r2SCAN meta-GGA gives Mg3Mn2Al18 (Fd-3m) a volume dependence of the magnetic moment, ∂ln m/∂ln V of 2.79 and a bulk modulus of elasticity of 79.9 GPa.

r2SCAN meta-GGA gives BaPtSeO6 (P312) an electric field gradient (EFG) V_zz at oxygen nuclei of -15.2 ×10²¹ V/m², an asymmetry parameter of the electric field gradient at O of 0.73, an absolute value of eQV_zz/h at the oxygen nucleus of 9.39 MHz and a highest ν_NQR(O) of 2.60 MHz.

DD-PBE0 gives TlCdPCl6 (P312) a calculated band gap E_g of 4.1 eV.

r2SCAN meta-GGA predicts that RbSbClF3 (P-1) has an absolute value of eQV_zz/h at the antimony nucleus of 418 MHz, a highest ν_NQR(Sb) of 124 MHz, an electric field gradient (EFG) V_zz at chlorine nuclei of -4.82 ×10²¹ V/m², an asymmetry parameter of the electric field gradient at Cl of 0.33, an absolute value of eQV_zz/h at the chlorine nucleus of 9.52 MHz and a highest ν_NQR(Cl) of 4.85 MHz.

r2SCAN meta-GGA gives LaCo2Si4 (Pnma) a shortest Co–Si bond length of 2.19 angstrom and a shortest La–Si bond length of 3.03 angstrom.

PBE0 predicts that a complex of an interstitial hydrogen atom and gallium-site tin in beta-Ga2O3 (C2/m) has a pairing energy for (Sn_Ga–H_i)[2+] from Sn_Ga[+] + H_i[+] (isolated defects minus complex) of -0.40 eV.

r2SCAN+rVV10 with HSE06 band edges predicts that an antimony-site vacancy in Li2Ba2SbAs (P-6m2) (remark: further charges may be stable) has an unpaired-electron count n_unp at a net charge of +2 of 1 and an unpaired-electron count n_unp at a net charge of +1 of 0.00.

r2SCAN+rVV10 predicts that TlLaOSe (C2/m) has a mean Tl Bader volume of 30.1 Å³, a mean La Bader volume of 19.5 Å³, a mean O Bader volume of 13.1 Å³ and a mean Se Bader volume of 33.0 Å³.